DFT results

With r²SCAN, we obtain for ZrPd5Ag2 (I4/mmm, No. 139) (remark: doubtful: two programs disagree under PBEsol) a refractive index at 193 nm of 0.990.